Simulation summary

At the r2SCAN meta-GGA level, LaRuAsN [P4/nmm] shows a ΔHf of -0.98 eV/atom. According to SOGGA, the (010) surface of TaPt2Se3Te3 [Cm] (3.8 Å film) has a density of electronic states g(E) within roughly 0.2 eV on either side of the Fermi level of 0.693 states/eV per atom. At the r2SCAN meta-GGA level, TiP2S6 [Fdd2, no. 43] shows a phonon contribution to the Helmholtz free energy (T = 50 K) of 51 meV per atom, a phonon contribution to the Helmholtz free energy (T = 100 K) of 48 meV per atom, a phonon contribution to the Helmholtz free energy (T = 200 K) of 34 meV per atom, a phonon contribution to the Helmholtz free energy (T = 298 K) of 11 meV per atom, a phonon contribution to the Helmholtz free energy (T = 600 K) of -99 meV per atom and a phonon contribution to the Helmholtz free energy (T = 1000 K) of -301 meV per atom. At the r2SCAN+rVV10 level, a Pm-3m MgAu(100)/Pm-3m Sr3SnO(100) junction shows a work per unit area to separate the interface into two free surfaces of 1.92 J m-2, a shortest interfacial contact distance of 2.69 Å and a contact potential difference of 1.85 eV. According to r2SCAN + SOC, free carriers (electrons) in SnBS3 [P21/c, no. 14] has a largest ratio of power factor to scattering time at room temperature with a thermopower of at least 100 μV/K in magnitude of 10 ×10¹⁰ W/(m K² s). At the r2SCAN meta-GGA level, orthorhombic barium cerium oxide [Pnma, no. 62] shows a BTE-calculated LTC along the a axis at room temperature using r2SCAN of 1.93 W/m-K, a κ_lat,b (300 K, BTE, r2SCAN) of 1.80 W/m-K, a c-axis lattice thermal conductivity at room temperature from the Boltzmann transport equation with r2SCAN of 1.96 W/m-K, a Λ50 at room temperature (phonon BTE, r2SCAN) of 14.0 nm, a direction-averaged phonon thermal conductivity of the isotopically pure crystal at room temperature from the Boltzmann transport equation with r2SCAN of 1.90 W/m-K and a τ_4ph⁻¹/τ_tot⁻¹ for heat-carrying modes (r2SCAN-BTE, T = 300 K) of 17.9 %. At the r2SCAN with HSE06 band edges level, IrSi on GaSb(110) (remark: this method failed a lab check: a barrier's change between two contacts on one III–V crystal; this method failed a lab check: a barrier's change between two nitrides or other such compounds on Si or Ge) shows an electron injection barrier of 0.216 eV and a hole injection barrier of 0.322 eV. According to DFT (PBEsol), a neutral O vacancy (site 1 of 7) in Ba2Zr6O13 [C2/m] (42-atom cell, from the pure elements) has an E_f of 5.84 eV. According to r2SCAN with HSE06 band edges, Ga_{i} in K2LiGaF6 [Fm-3m, no. 225] has an unpaired electron count at charge +3 of 0.00, an unpaired electron count at charge +1 of 0.00, an unpaired electron count at charge 0 of 1 and an unpaired electron count at charge -1 of 0.00. According to r2SCAN meta-GGA, CoPtSn4 [R-3m, no. 166] has a plasma energy of 4.91 eV, an rms band velocity at the Fermi level of 8.74 ×10⁵ m/s, a ρ·λ of 18.5 ×10⁻¹⁶ Ω m², a minimum plasma frequency of 4.71 eV, a maximum plasma frequency of 5.00 eV and an electrical resistivity times electron mean free path (ρ·λ) for transport along the best axis of 17.9 ×10⁻¹⁶ Ω m². According to r2SCAN+U, ScCrO3 [Pnma] has an atomic volume of 10.0 Å3/atom. According to r2SCAN meta-GGA, vanadium(II) sulfide (VS) [P63mc, no. 186] (moments aligned ↑↑↓↓) has a magnetic moment per atom of 0.00 μB/atom. According to HSE06 hybrid DFT, Al_{i} in calcium ferrite-type magnesium aluminium oxide (remark: further charges may be stable) has an E(3+/2+) - E_VBM of 4.71 eV, an E_CBM - E(3+/2+) of 2.42 eV, an E(2+/+) - E_VBM of 5.63 eV, an E_CBM - E(2+/+) of 1.50 eV, an E(+/0) - E_VBM of 7.11 eV and a donor ionization energy (+/0) of 0.03 eV. According to r2SCAN+rVV10, a Fm-3m ErAs(100)/F-43m AlAs(100) junction (remark: this method failed a lab check: work of separation) has a work per unit area to separate the interface into two free surfaces of 1.36 J m-2. According to r2SCAN meta-GGA, Fe4Rh4Pt5 [I4/m] has a density of electronic states at εF of 0.77 per eV per atom. At the r2SCAN meta-GGA level, a dilute O solute on N's site in Zr3AlN [Cmcm] shows a solution energy referenced to the solute chemical potential at saturation of -0.07 eV and a ΔV of -0.8 Å³ per solute atom. At the r2SCAN meta-GGA level, CaCrNiAs2 [I-4m2, no. 119] (remark: metallic, and in good metals electrons carry most of the heat) shows a bulk modulus divided by modulus of rigidity of 2.90, a speed of sound (longitudinal) of 4.31 km/s, a transverse wave speed cT of 2.10 km/s, an average acoustic velocity of 2.35 km/s, a ΘD of 266 K and a minimum lattice thermal conductivity κ_min of 0.68 W/m-K. At the r2SCAN+rVV10 level, an I4/mmm VNi3(101)/R-3m B6As(10-11) junction (remark: this method failed a lab check: work of separation) shows a work per unit area to separate the interface into two free surfaces of 4.17 J m-2. At the r2SCAN+rVV10 level, a C2/m As2Te3(100)/Ibam SiSe2(100) junction shows a work per unit area to separate the interface into two free surfaces of 0.19 J m-2, a shortest interfacial contact distance of 3.47 Å and a dipole potential step across the interface of 0.08 eV. According to r2SCAN meta-GGA, europium borohydride (Eu(BH4)2) [Pbcn, no. 60] has a number of 5d electrons per europium atom in filled states of 0.9, a Eu 5d-band center vs. VBM (occupied states) of -6.72 eV, a number of 4f electrons per europium atom in filled states of 7.0, a Eu 4f-band center vs. VBM (occupied states) of -0.14 eV, a number of 2p electrons per boron atom in filled states of 2.7 and a B 2p-band center vs. VBM (occupied states) of -5.29 eV. At the HSE06 + SOC level, the Si1−xGex (x = 0.875)/Al0.375Ga0.625As0.5625P0.4375 interface grown on Ge(110) (remark: this method failed a lab check: barrier for electrons) shows an electron barrier from Si0.125Ge0.875 into Al0.375Ga0.625As0.5625P0.4375 of 0.308 eV. At the HSE06 hybrid DFT level, La8Ge5Si [I-4, no. 82] shows a theoretical band gap of 0.00 eV. At the DFT (PBEsol) level, RbO3Br [R3m, no. 160] shows a single-crystal elastic constant C33 of 24.71 GPa, a single-crystal elastic constant C44 of 13.85 GPa, a ν_VRH of 0.229, a speed of sound (longitudinal, polycrystalline) of 3.066 km/s, a S-wave velocity of the polycrystalline material of 1.819 km/s and a Debye temperature (elastic) of 230.3 K. According to r2SCAN meta-GGA, Zr6BBi2 [P-62m, no. 189] has a number of 6p electrons per bismuth atom in filled states of 3.6 and a centre of gravity of the occupied Bi 6p states with respect to the Fermi energy of -3.61 eV.